{"compound": "ScAlO3", "space_group": "Pm-3m", "method": "DD-r²SCANH", "excess of the smallest direct bandgap over the fundamental bandgap at the DD-r2SCANH level [eV]": 0.97}
{"compound": "Zn2InOF5", "space_group": "P21", "method": "DD-r²SCANH with spin-orbit coupling", "excess of the smallest direct bandgap over the fundamental bandgap at the DD-r2SCANH level [eV]": 0.06}
{"compound": "Ag₃PS₄", "space_group": "Pmn2₁, #31", "method": "DD-r²SCANH with spin-orbit coupling", "excess of the smallest direct bandgap over the fundamental bandgap at the DD-r2SCANH level [eV]": 0.00}
{"compound": "Ag3VO4", "space_group": "R3m", "method": "DD-r²SCANH with spin-orbit coupling", "excess of the smallest direct bandgap over the fundamental bandgap at the DD-r2SCANH level [eV]": 0.78}
{"compound": "Pb₂BeSi₂O₇", "space_group": "P4₂/mnm, #136", "method": "DD-r²SCANH with spin-orbit coupling", "excess of the smallest direct bandgap over the fundamental bandgap at the DD-r2SCANH level [eV]": 0.00}
{"compound": "Ag₄As₂O₅", "space_group": "Pnna, #52", "method": "DD-r²SCANH with spin-orbit coupling", "excess of the smallest direct bandgap over the fundamental bandgap at the DD-r2SCANH level [eV]": 0.22}
{"compound": "coesite (SiO2)", "space_group": "C2/c", "method": "DD-r²SCANH", "excess of the smallest direct bandgap over the fundamental bandgap at the DD-r2SCANH level [eV]": 0.20}
{"compound": "Cu₅AuGa₂Al₄O₁₂", "space_group": "P2/m, #10", "method": "DD-r²SCANH with spin-orbit coupling", "excess of the smallest direct bandgap over the fundamental bandgap at the DD-r2SCANH level [eV]": 0.00}
{"compound": "CsLi2Cl3", "space_group": "Pbcn", "method": "DD-r²SCANH with spin-orbit coupling", "excess of the smallest direct bandgap over the fundamental bandgap at the DD-r2SCANH level [eV]": 0.00}
{"compound": "MgSb₂(BF₄)₂F₆", "space_group": "R3, #146", "method": "DD-r²SCANH with spin-orbit coupling", "excess of the smallest direct bandgap over the fundamental bandgap at the DD-r2SCANH level [eV]": 0.03}
{"compound": "BaHgSe₂", "space_group": "Pmc2₁, #26", "method": "DD-r²SCANH with spin-orbit coupling", "excess of the smallest direct bandgap over the fundamental bandgap at the DD-r2SCANH level [eV]": 0.06}
{"compound": "ordered LiMg₀.₅Zn₀.₅P", "space_group": "I-42d, #122", "method": "DD-r²SCANH with spin-orbit coupling", "excess of the smallest direct bandgap over the fundamental bandgap at the DD-r2SCANH level [eV]": 0.00}